Calculated properties

Crystal  Space group  Case  Theory  Result
NaVMo2O8  C2/m  -  r2SCAN+U  b-axis hole effective mass 2.6 mₑ; mh at 2° to [100] 6.8 mₑ
FeVO4  Cmcm  -  r2SCAN+U  Fe phonon band center 226 cm^-1; V phonon band center 414 cm^-1; O phonon band center 442 cm^-1
Pt3Cu7  C2/m  (010) surface, 7.5 Å thick layer  DFT (r2SCAN)  theoretical bandgap 0.00 eV
Cu2GeF8  C2/m  -  r2SCAN+rVV10  theoretical direct band gap 1.83 eV
Ba6Sr10Ca  P-31m  -  DFT (r2SCAN)  EFG Vzz (Ba) -3.56 ×10²¹ V/m²; EFG asymmetry parameter η at the Ba site 0.56; abs(CQ) for Ba 20.3 MHz; frequency of the uppermost Ba NQR line 10.7 MHz; EFG Vzz (Ca) 1.02 ×10²¹ V/m²; EFG asymmetry parameter η at the Ca site 0.12
HfZrTiPdNi3As4  P1  neutral vacancy on the arsenic sublattice (7-fold site), 33-atom cell, chemical potentials of the pure elements  r2SCAN+rVV10  energy of formation 4.02 eV
Ca8PdAu5  I-4  -  DFT (r2SCAN)  maximum ρλ over the transport axes 26.0 ×10⁻¹⁶ Ω m²
Sr4NiZn3  Pmm2  -  DFT (r2SCAN)  minimum nickel–zinc bond distance d_min 2.44 Å; first-neighbor distance r(Zn–Zn) 2.60 Å; minimum strontium–nickel bond distance d_min 3.06 Å; minimum strontium–zinc bond distance d_min 3.16 Å